Computed values

Formula	Space group	System	Theory	Remark	Result
Ga2S3	-	two-dimensional structure	HISS	-	ionization energy 7.65 eV
junction between In0.8125Ga0.1875As0.0625P0.9375 and In0.4375Al0.5625As0.5P0.5 (substrate: InP(001))	-	-	HSE06 with spin–orbit coupling	-	band offset VBM(In0.8125Ga0.1875As0.0625P0.9375) − VBM(In0.4375Al0.5625As0.5P0.5) 0.043 eV; calculated bandgap of In0.8125Ga0.1875As0.0625P0.9375 1.317 eV; calculated bandgap of In0.4375Al0.5625As0.5P0.5 1.751 eV
beta-BrHfN	R-3m, #166	-	r2SCAN+rVV10	-	bulk elastic modulus 58 GPa
wurtz-stannite Ag2CdS4Si	-	+2.4% biaxial (010) strain at constant perpendicular cell length	r2SCAN	-	softest optical mode frequency at q = 0 (negative if unstable) 34.61 cm^-1; mean electronic dielectric constant ε_∞ 5.699; direction-averaged n(0) 2.387
AuZr2S4	Fd-3m	-	r2SCAN	-	intraband plasma frequency 2.88 eV; rms Fermi velocity ⟨v_F²⟩^(1/2) 3.79 ×10⁵ m/s; electrical resistivity times electron MFP 23.6 ×10⁻¹⁶ Ω m²
Cs3K2IrO6	C2/m	-	r2SCAN	-	potassium electric field gradient (V_zz) 4.09 ×10²¹ V/m²; asymmetry parameter of the electric field gradient at K 0.18; size of the K NMR quadrupolar coupling C_Q 5.96 MHz; position of the highest-frequency peak in the potassium NQR spectrum 3.00 MHz
In2MnPt9	P4/mmm, #123	-	r2SCAN with spin–orbit coupling	-	magnetic anisotropy constant K -0.83 MJ/m³; magnetic anisotropy energy (MAE) -0.98 meV per magnetic atom; spin contribution to the magnetization 0.28 T
CoHf5Zn4	P4/mmm, #123	-	r2SCAN with spin–orbit coupling	-	spin contribution to the magnetization 0.09 T
LiNb13O33	C2/m, #12	+2.25% shear deformation between [100] and [010]	HSE06	doubtful: the cells may differ in a second way, such as a distortion that only some of them made, so their differences needn't come from the stated change	calculated band gap 3.34 eV
NiSi on diamond(110)	-	-	r2SCAN with HSE06 band edges	this method failed its lab check	n-type SBH 4.39 eV; p-type SBH 0.90 eV
Ge3SnSr2Zn4	P-4m2, #115	-	r2SCAN	-	unscreened Drude plasma frequency ħω_p 4.76 eV; lowest of the three principal unscreened plasma energies 1.25 eV; lowest bulk plasmon energy 13.27 eV; solar-weighted absorptance of an optically thick sample 43 %; T_lum (film thickness 10 nm) 20 %; energy width ΔE of the hyperbolic window 1.03 eV
Co2Na7O6Rb	C2/m, #12	-	r2SCAN+U	-	Néel temperature 5.0 K; T_MFA 24 K; θ_CW -21 K
NbNi4Pt	F-43m, #216	-	r2SCAN	-	intraband plasma frequency 3.23 eV; rms Fermi velocity ⟨v_F²⟩^(1/2) 3.10 ×10⁵ m/s; electrical resistivity times electron MFP 15.2 ×10⁻¹⁶ Ω m²; transport spin polarization -25 %
Cl8PuSrTl2	P-1, #2	-	r2SCAN+U	-	saturation magnetization 0.11 T
Cu3NPd	Pm-3m, #221	-	r2SCAN	-	shear modulus G 65.9 GPa; elastic modulus (E) 176 GPa; negative ratio of transverse to axial strain 0.34; density 9.10 g cm⁻³; bulk modulus under hydrostatic loading 181 GPa; elastic anisotropy (universal index) 0.34
In2La3Zn	P4/mmm, #123	-	r2SCAN	-	bulk resistivity times mean free path along the axis where the product is largest 25.1 ×10⁻¹⁶ Ω m²